Calculated properties

InGa6As7 [R3m]
functional: GGA-PBEsol
cell volume (hexagonal axes, 42 atoms): 984.2 Å³

Al2AsP [Pmc21]
functional: GGA-PBEsol
volume of the unit cell (8 atoms): 173.2 Å³
volume per atom: 21.65 Å³

CaSb2O4 [C2/m]
functional: r²SCAN
volume of the conventional unit cell: 480.5 Å³
number of atoms in the cell: 28

CaPbO3 [Cmcm]
functional: r²SCAN
conventional cell volume: 266.6 Å³
number of atoms in the cell: 20

CoK2O3 [Cmcm]
functional: r2SCAN+U
unit-cell volume (Z = 4): 358.8 Å³
volume per atom: 14.95 Å³

La5CaS8 [I-4]
functional: GGA-PBEsol
volume of the conventional unit cell: 633.6 Å³
number of formula units Z: 2

Ni2Ba3O5 [Cmce]
functional: r2SCAN+U
cell volume: 689.6 Å³
number of formula units Z: 4

FeLaNaO4 [P4/nmm]
functional: r2SCAN+U+rVV10
unit cell volume (14 atoms): 178.1 Å³
volume per atom: 12.72 Å³

Ag2AuPt [R-3m]
functional: r²SCAN
conventional cell volume (hexagonal axes, Z = 3): 200.2 Å³

TiRbKF4Cl2 [Cm]
functional: SevenNet-0+D3(BJ) (machine-learned potential)
unit-cell volume (Z = 2): 362.0 Å³
volume per atom: 20.11 Å³

Mn2ZnCdTe4 [P-42m]
functional: r2SCAN+rVV10
cell volume V (8 atoms): 248.0 Å³
volume per atom: 31.00 Å³

CaBaF2 [R-3m]
functional: LDA
unit cell volume (hexagonal axes): 295.4 Å³
number of atoms in the cell: 12
volume per atom: 24.62 Å³